Simulation summary

Formula  Symmetry  Theory  Result
CuSnGeO5  C2/c  SevenNet-l3i5 (machine-learned potential)  volume of the conventional unit cell (32 atoms) 400.5 Å³
CoAg3Au3In5  P3m1, no. 156  HSE06  unit cell volume (12 atoms) 265.3 Å³
HgCl2  Pnma  SCAN  conventional cell volume 334.4 Å³; number of atoms in the cell 12
Ti3Ag2  I4/mmm, no. 139  r2SCAN  unit cell volume 171.5 Å³; number of formula units Z 2
europium oxyiodide (EuOI)  P4/nmm, no. 129  rev-vdW-DF2  cell volume 146.7 Å³; number of formula units Z 2
TaNbIr  I4mm, no. 107  r2SCAN  cell volume (Z = 2) 100.8 Å³; volume per atom 16.80 Å³
Si6As8Se3  P31m  r2SCAN+D4  unit-cell volume 419.0 Å³; number of formula units Z 1
CrTaO2(OH)4  P1, no. 1  r2SCAN  volume of the unit cell 108.4 Å³; number of atoms in the cell 12
HfPdSe4  P2/m, no. 10  rev-vdW-DF2  volume of the unit cell (Z = 1) 136.1 Å³
Hf3IrSi4  Pm, no. 6  PBEsol  unit cell volume (8 atoms) 127.0 Å³; volume per atom 15.87 Å³
HfNbMo6  P4/mmm, no. 123  rev-vdW-DF2  cell volume 130.4 Å³; number of atoms in the cell 8
MoTiSiGe3  C2, no. 5  r2SCAN+SOC  cell volume (12 atoms) 180.4 Å³
ZrTa  Cmmm  EAM (force field)  volume of the unit cell 81.02 Å³; number of formula units Z 2
MnIrO6  C2  r2SCAN+rVV10  unit-cell volume 195.4 Å³; number of atoms in the cell 16
SnGeSi2O8  Imm2, no. 44  SevenNet-0 (machine-learned potential)  volume of the conventional unit cell 229.5 Å³; number of formula units Z 2
ScInO3  Ibca, no. 73  r2SCAN  unit cell volume 1002 Å³; number of formula units Z 16
Hg2PoS  F-43m, no. 216  r2SCAN+rVV10  conventional cell volume 2016 Å³; number of atoms in the cell 64; volume per atom 31.50 Å³
Ag2CdSiTe4  I-42m, no. 121  r2SCAN  unit cell volume (Z = 2) 505.1 Å³; volume per atom 31.57 Å³
NaEu(SeO4)2  P-1, no. 2  r2SCAN  volume of the unit cell (Z = 2) 332.2 Å³; volume per atom 13.84 Å³
ZrTaC2  R-3m, no. 166  r2SCAN  conventional cell volume (hexagonal axes, Z = 3) 143.8 Å³; volume per atom 11.98 Å³
germanium-IV  -  r2SCAN  unit cell volume 337.9 Å³; number of atoms in the cell 16
Ga6AsP4N  P1, no. 1  PET-MAD-S 1.6 (machine-learned potential)  volume of the conventional unit cell (Z = 1) 226.5 Å³
Na3TcO2N2  Fmm2  r2SCAN+rVV10  conventional cell volume (Z = 4) 502.4 Å³; volume per atom 15.70 Å³
Ga4Ge3SiO8N4  P2  r2SCAN  volume of the conventional unit cell (20 atoms) 202.6 Å³
LiMoAlSi  F-43m, no. 216  r2SCAN  cell volume (16 atoms) 221.0 Å³
hexagonal close-packed thulium  -  vdW-DF3-opt2  volume of the conventional unit cell (2 atoms) 58.06 Å³
MgRhPtAl  F-43m, no. 216  r2SCAN  unit cell volume (Z = 4) 226.8 Å³
Ti2TaMo3  P4mm, no. 99  LDA  cell volume V (6 atoms) 92.21 Å³; volume per atom 15.37 Å³
strontium aluminum niobate (Sr2AlNbO6)  P4/mmm, no. 123  r2SCAN  unit-cell volume (Z = 1) 120.4 Å³
Ge3Si7  Imm2, no. 44  Tersoff (force field)  volume of the conventional unit cell 415.3 Å³; number of formula units Z 2; volume per atom 20.77 Å³
HgRuCl6  C2/m  r2SCAN+rVV10  volume of the unit cell (16 atoms) 396.0 Å³; volume per atom 24.75 Å³
Mg3Sb2  P-3m1  LDA  unit cell volume (Z = 1) 124.7 Å³; volume per atom 24.94 Å³